Simulation summary

We ran r²SCAN+rVV10 with HSE06 band edges on a Se_i center in ordered Hg0.5Zn0.5Se in I-42d and found that its trap level E_t − E_v (+1/+2) is 0.26 eV, its trap depth E_c − E_t (+1/+2) is 0.74 eV, its trap level E_t − E_v (0/+1) is 0.40 eV and its trap depth E_c − E_t (0/+1) is 0.60 eV. We ran HSE06 hybrid DFT on Au4InY in Cmmm and found that its formation energy per atom is -0.56 eV per atom. When CsMgUBr6 in P-31c is calculated with r²SCAN+U, the U local moment is 2.79 Bohr magnetons. We ran r2SCAN meta-GGA on IrNb14Ru in Cmmm and found that its ω_p is 5.94 eV, its rms band velocity at the Fermi level is 5.35 ×10⁵ m/s, its bulk resistivity × electron mean free path is 8.05 ×10⁻¹⁶ Ω m², its min. plasma freq. is 5.04 eV, its ω_p,max is 6.98 eV and its best-axis ρλ is 5.98 ×10⁻¹⁶ Ω m². When ClCu6O8Y in Fm-3m is calculated with r2SCAN meta-GGA, the net magnetic moment μ is 0.12 μB per atom. We ran HSE06 hybrid DFT on AgBaErTe3 in Cmcm (remark: 4f levels left out) and found that its calculated minimum vertical gap between the valence and conduction bands is 1.64 eV, its calculated band gap including spin-orbit coupling is 1.08 eV and its calculated lowest direct bandgap including spin-orbit interaction is 1.44 eV. When R3c BiFeO3(11-20) on Pnma CaTiO3(001) is calculated with r²SCAN+rVV10, the W_sep is 2.50 J/m2, the d_min (film–substrate) is 1.92 Å and the interfacial dipole is 0.83 eV. We ran rVV10 on a 2D sheet of InSbSe5Sn2 in Cmc21 (layer number N = 1) and found that its surface ionization potential is 5.04 eV. We ran r²SCAN with HSE06 band edges on a Mo_Nb center in Nb2Pd3Se8 in Pbam (remark: further charges may be stable) and found that its unpaired electron number in the q = +1 state is 0.00 and its unpaired electron number in the q = 0 state is 1. We ran r²SCAN+SOC on CuKSe3Zr in Cmcm (remark: The undoped crystal's own electrons and holes change the coefficient by 10 μV/K or more up to 10¹⁹ per cm³ at 600 K and up to 10¹⁹ at 900 K, and the second set's often at heavier doping and lower temperature too. Those values hang on the gap, and on giving electrons and holes the same relaxation time. r2SCAN usually makes a gap too narrow. HSE06 gives these bands a gap of 0.96 eV) and found that its undoped Seebeck coefficient at 300 K in the density-of-states scattering model is 634 μV/K, its undoped Seebeck coefficient at 600 K in the density-of-states scattering model is 329 μV/K and its undoped Seebeck coefficient at 900 K in the density-of-states scattering model is 205 μV/K. We ran r2SCAN meta-GGA on CaCu4Ga2Zn in R-3m and found that its formation energy per atom is -0.15 eV per atom. We ran r2SCAN meta-GGA on the (111) face of pyrite-type nickel diphosphide (terminated by 3 P over P) and found that its mean in-plane tensile surface stress is 1.9 N/m. We ran r²SCAN+rVV10 on tin sesquiselenide in R-3m and found that its elastic shear modulus is 15.4 GPa, its E-modulus is 40.4 GPa, its transverse contraction ratio is 0.31, its ρ_calc is 6.06 g/cm3, its bulk modulus is 33.8 GPa and its universal elastic anisotropy index is 2.0. When C14H15N5O4 in P-1 is calculated with HSE06 hybrid DFT, the calculated minimum vertical gap between the valence and conduction bands is 1.95 eV and the calculated band gap including spin-orbit coupling is 1.95 eV. We ran r2SCAN meta-GGA on CaLu2O4 in Cmcm (calculated at 600 K) and found that its a-axis lattice thermal conductivity is 4.7 W/(m·K), its b-axis lattice thermal conductivity is 2.7 W/(m·K) and its c-axis lattice thermal conductivity is 2.6 W/(m·K). We ran r2SCAN meta-GGA on the (11-20) surface of CaTiO3 in R-3c and found that its surface formation energy is 1.21 J/m2. We ran r²SCAN+rVV10 on C5H9N2NaO6 in P-1 and found that its incompressibility is 22 GPa. When Cl10CoW2 in Cc is calculated with r²SCAN+U+rVV10, the m_e* is 3.00 mₑ. We ran r²SCAN+rVV10 on SbTeY in I4/mmm and found that its average Bader charge of Y is 1.78 e, its average Bader charge of Sb is -0.56 e and its average Bader charge of Te is -1.22 e. When HfLi3Se6V2 in C2/m is calculated with r2SCAN meta-GGA, the hole effective mass along the b axis is 1.9 mₑ, the m* of holes at 11° from the a-axis is 2.4 mₑ and the hole effective mass m_h* at 11° from the (001) normal is 6.8 mₑ. When Ba2HfS4 in Pnma is calculated with HSE06 hybrid DFT, the calculated E_gap is 3.35 eV. We ran r²SCAN+rVV10 on Br2ClInPb in Cmcm and found that its absolute value of the nuclear quadrupole coupling constant of chlorine is 8.76 MHz and its Cl NQR frequency ν_NQR (highest line) is 4.66 MHz. We ran r2SCAN meta-GGA on La4RhZn in F-43m and found that its number of electrons outside the atoms per formula unit is 0.03. When Ti3Se4(11-20) grown on InN(10-10) is calculated with r²SCAN+rVV10 (remark: this method failed a lab check: work of separation), the W_sep is 1.24 J/m2. When YTiCl6 in Fm-3m is calculated with r2SCAN meta-GGA, the volume per atom is 31.9 A^3/atom. We ran r²SCAN+rVV10 on Mn2S6V in C2/m (calculated at 300 K) and found that its phonon frequency at which cumulative κ_lat reaches 50% of the total is 38 cm-1 and its phonon frequency at which cumulative κ_lat reaches 90% of the total is 144 cm-1. We ran r2SCAN meta-GGA on Sc2Si4Ti3 in P21/c and found that its reflectance at a wavelength of 450 nm is 44 %, its reflectance at a wavelength of 550 nm is 47 %, its reflectance at a wavelength of 633 nm is 47 % and its reflectance at a wavelength of 650 nm is 48 %. When BaGd2S4 in Pnma is calculated with HSE06 hybrid DFT, the calculated minimum vertical gap between the valence and conduction bands is 2.67 eV and the calculated band gap including spin-orbit coupling is 2.65 eV. We ran HSE06+SOC on conduction electrons in O6RhSbSn in P42nm and found that its peak relaxation-time-normalized power factor at 300 K with S at least 100 μV K⁻¹ in absolute value is 2.4 ×10¹⁰ W/(m K² s) and its peak relaxation-time-normalized power factor at 600 K with S at least 100 μV K⁻¹ in absolute value is 15 ×10¹⁰ W/(m K² s). We ran r²SCAN+rVV10 shifted to the HSE06 gap on FrNa2P in Pmmn and found that its refractive index n (λ → ∞) is 2.64, its ε_∞ is 6.98, its real part of the complex refractive index at 589 nm is 2.96, its optical anisotropy Δn in the long-wavelength limit is 0.236, its birefringence value (Δn) at λ = 589 nm is 0.476 and its direct optical absorption onset E_onset at 1 μm⁻¹ is 0.94 eV. We ran r²SCAN+rVV10 on BaCl8Ga2Zr in P2/m and found that its electron effective mass m_e* along the b direction is 2.4 mₑ, its electron effective mass along the a axis is 3.4 mₑ and its out-of-plane (⊥ ab) electron effective mass m* is 15 mₑ. When N2RhSr2 in I4/mmm is calculated with r2SCAN meta-GGA, the reflectance at a wavelength of 450 nm is 47 %, the reflectance at a wavelength of 550 nm is 34 %, the reflectance at a wavelength of 633 nm is 31 % and the reflectance at a wavelength of 650 nm is 30 %.